Simulation summary

monolayer SnSe2 stacked on monolayer In2Se3-tet by r2SCAN+rVV10 (remark: unreliable, as it has next to no gap) -> interlayer binding energy per unit area 12.0 meV/Å^2, d_interlayer 3.51 Å, interface dipole 0.0628 eV
cesium plutonium oxide (Cs2PuO3) [Cmc21] by r2SCAN+U -> E above hull 0.0 meV/atom, ρ 6.45 g/cm3